First-principles data

crystal, symmetry, functional, absorption of a small sphere in water (400 to 700 nm) [μm²/μm³], absorption of a small sphere in water (700 to 1350 nm) [μm²/μm³]
rhombohedral Ta3CSe3, "R-3, No. 148", r2SCAN+rVV10, 12, 4.1
monoclinic magnesium zirconium phosphide MgZr3P4, "P2/c, No. 13", DFT (r2SCAN), 14, 10
ScPd2Cu, Fm-3m, DFT (r2SCAN), 17, 9.2
Y6Pt5Ag, Immm, DFT (r2SCAN), 29, 8.2
orthorhombic erbium vanadium boride ErVB4, "Pbam, No. 55", DFT (r2SCAN), 14, 5.0
rhombohedral europium zirconium arsenide EuZrAs2, "R-3m, No. 166", DFT (r2SCAN), 16, 7.0
rhombohedral Sc8NSe3S3, "R-3m, No. 166", DFT (r2SCAN), 32, 7.2
rhombohedral CaAg4ZnIn2 intermetallic, "R-3m, No. 166", DFT (r2SCAN), 15, 3.8
MgZrNiIr, F-43m, DFT (r2SCAN), 16, 8.0
orthorhombic La4Pd3Sn intermetallic, "Pmm2, No. 25", DFT (r2SCAN), 19, 6.0
tetragonal Hf2Pt intermetallic, "I4/mmm, No. 139", DFT (r2SCAN), 14, 5.3
tetragonal cobalt iridium germanide CoIrGe4, "P4/mmm, No. 123", DFT (r2SCAN), 18, 5.4
tetragonal YAsSe, "P4/nmm, No. 129", DFT (r2SCAN), 23, 3.8
orthorhombic La3RhPd2InSn2, "Amm2, No. 38", DFT (r2SCAN), 15, 5.1
skutterudite rhodium triantimonide, -, DFT (r2SCAN), 7.4, 0.91
NiAs-type RhBi, "P63/mmc, No. 194", DFT (r2SCAN), 18, 4.9
cubic Ni2Au intermetallic, "Fd-3m, No. 227", DFT (r2SCAN), 19, 4.5
tetragonal Ti5Ru4Cu intermetallic, "P4/mmm, No. 123", DFT (r2SCAN), 7.5, 3.8
Ti5Ni4Ir, P4/mmm, DFT (r2SCAN), 11, 7.0
hexagonal LaMg2 intermetallic, "P63/mmc, No. 194", DFT (r2SCAN), 25, 4.5
tetragonal lanthanum magnesium nickel antimonide La2MgNi4Sb3, "P-4m2, No. 115", DFT (r2SCAN), 19, 8.5
tetragonal Ti8Ta intermetallic, "I4/mmm, No. 139", DFT (r2SCAN), 14, 5.4
Pd5Ag5Au2, C2/m, DFT (r2SCAN), 21, 5.7
rhombohedral Ca2Ag17 intermetallic, "R-3m, No. 166", DFT (r2SCAN), 57, 1.3